Computed values

CdO (Fm-3m, No. 225)
functional: r²SCAN
C$_V$,m at 50 K: 10.6 J/(mol K)
C$_V$,m at 100 K: 24.6 J/(mol K)
C$_V$,m at 200 K: 39.0 J/(mol K)
C$_V$,m at 298 K: 44.2 J/(mol K)
C$_V$,m at 600 K: 48.4 J/(mol K)
C$_V$,m at 1000 K: 49.4 J/(mol K)
experiment: heat capacity 44.7 J/(mol K) (298 K)

Y6NiIr5 (Cmmm)
functional: r²SCAN
E$_{hull}$: 30 meV/atom
energy of cohesion: 6.20 eV/atom
density of states at the Fermi level: 0.37 per eV per atom
unrenormalized Sommerfeld coefficient γ$_0$: 10.6 mJ/(mol K²)
density ρ: 10.83 g/cm^3
spin-orbit-corrected formation energy per atom: -0.761 eV/atom

Ni5Ga2Sb (I4/mmm)
functional: PBEsol+DMFT
Sommerfeld constant: 14.928 mJ/(mol K²)

Cu$_3$Rh (I4/mmm, No. 139)
functional: PBEsol+DMFT
Sommerfeld constant: 6.204 mJ/(mol K²)

CoFeIrTi$_3$ (I4/mmm, No. 139)
functional: PBEsol+DMFT
Sommerfeld constant: 34.836 mJ/(mol K²)

Ag$_2$Mg$_8$Ru (C2/m, No. 12)
functional: r²SCAN
E$_{hull}$: 63 meV/atom
energy of cohesion: 2.40 eV/atom
density of states at the Fermi level: 0.39 per eV per atom
unrenormalized Sommerfeld coefficient γ$_0$: 10.0 mJ/(mol K²)
density ρ: 3.99 g/cm^3

AlCu$_3$Pd$_{12}$ (P4/mmm, No. 123)
functional: r²SCAN
E$_{hull}$: 27 meV/atom
energy of cohesion: 4.23 eV/atom
density of states at the Fermi level: 1.05 per eV per atom
unrenormalized Sommerfeld coefficient γ$_0$: 39.4 mJ/(mol K²)
density ρ: 10.91 g/cm^3

Pt$_3$RuSi$_4$Zr$_2$ (P-4m2, No. 115), at 10 GPa
functional: PBEsol+DMFT
Sommerfeld constant: 7.79 mJ/(mol K²)